Simulation summary

## Fr2WOCl5 [I4mm, No. 107]
HSE06 results
unit-cell volume (18 atoms): 591.2 Å³
volume per atom: 32.85 Å³

## GaAlIn2N4 [Pc, No. 7]
PBEsol results
unit-cell volume: 207.7 Å³
number of formula units Z: 2

## Ga2TeS [P2/m, No. 10]
r2SCAN+D3(BJ) results
unit-cell volume (8 atoms): 208.3 Å³

## Sc5Ge3 [P63/mcm]
vdW-DF2 results
unit-cell volume (Z = 2): 340.3 Å³
volume per atom: 21.27 Å³

## FePt2Hg [P4/mmm]
HSE06 results
unit-cell volume (4 atoms): 63.86 Å³
volume per atom: 15.97 Å³

## SrAu2Ga2 [P4/nmm, No. 129]
N12 results
unit-cell volume (10 atoms): 210.6 Å³

## GaAlPSe [R3m, No. 160]
optB86b-vdW results
unit-cell volume (hexagonal axes): 545.5 Å³
number of atoms in the cell: 24

## zinc-blende GaP
r2SCAN results
unit-cell volume: 161.9 Å³
number of atoms in the cell: 8
volume per atom: 20.24 Å³

## AgGeSiP3 [Cm, No. 8]
r2SCAN results
unit-cell volume (12 atoms): 241.3 Å³
volume per atom: 20.11 Å³

## NaHgCl3 [Pnma, No. 62]
HSE06+D3 results
unit-cell volume: 499.4 Å³
number of atoms in the cell: 20

## Hf3Si2 [P4/mbm, No. 127]
r2SCAN results
unit-cell volume (10 atoms): 179.3 Å³
volume per atom: 17.93 Å³

## Ge2Si3 [C2/m, No. 12]
MACE-MPA-0 (machine-learned potential) results
unit-cell volume: 429.0 Å³
number of atoms in the cell: 20
volume per atom: 21.45 Å³

## BaAg2ZrTe4 [Cmm2]
PBE results
unit-cell volume: 569.3 Å³
number of formula units Z: 2

## CsK [Pm-3m]
PBEsol results
unit-cell volume: 176.5 Å³
number of formula units Z: 1

## Y3Au5 [P-62m, No. 189]
PET-OMat-S (machine-learned potential) results
unit-cell volume: 180.1 Å³
number of formula units Z: 1

## Sc4Ir2Zn [R-3m]
r2SCAN results
unit-cell volume (hexagonal axes, 21 atoms): 400.4 Å³

## rock-salt HfN [Fm-3m, No. 225]
SevenNet-0 (machine-learned potential) results
unit-cell volume (Z = 4): 93.41 Å³

## Y2CoPt [P4/mmm, No. 123]
SevenNet-l3i5 (machine-learned potential) results
unit-cell volume (4 atoms): 81.59 Å³
volume per atom: 20.40 Å³

## Ba4Rh2Au2CN [I4/mmm, No. 139]
r2SCAN results
unit-cell volume: 509.8 Å³
number of atoms in the cell: 20
volume per atom: 25.49 Å³

## rock-salt TiN [Fm-3m]
PBEsol results
unit-cell volume (Z = 4): 74.62 Å³

## ZrSnS3 [Pnma, No. 62]
r2SCAN+rVV10 results
unit-cell volume: 479.6 Å³
number of atoms in the cell: 20
volume per atom: 23.98 Å³

## Ca2TiRuO6 [Fm-3m]
PBE results
unit-cell volume (Z = 4): 472.2 Å³
volume per atom: 11.80 Å³

## L12 CrPt3
PBE+D3 results
unit-cell volume (4 atoms): 58.08 Å³

## SiC [Cm]
r2SCAN results
unit-cell volume (Z = 12): 271.3 Å³

## OsGa3 [P42/mnm, No. 136]
r2SCAN+rVV10 results
unit-cell volume (16 atoms): 282.7 Å³

## rock-salt SrS [Fm-3m, No. 225]
PBE results
unit-cell volume: 222.6 Å³
number of formula units Z: 4

## SrV2Nb2O9 [Aea2]
PBE+U results
unit-cell volume (56 atoms): 823.8 Å³

## Sc5Cu3 [P4/mmm, No. 123]
r2SCAN results
unit-cell volume (Z = 1): 153.0 Å³

## TlI [Fm-3m, No. 225]
PBEsol+SOC results
unit-cell volume (8 atoms): 323.3 Å³

## GeSi3O8 [Pmmm, No. 47]
PBEsol results
unit-cell volume (12 atoms): 98.91 Å³

## CrRh3S4 [P-43m, No. 215]
r2SCAN results
unit-cell volume: 160.6 Å³
number of formula units Z: 1

## Ta4NiGa [P4/mcc, No. 124]
r2SCAN results
unit-cell volume: 193.9 Å³
number of atoms in the cell: 12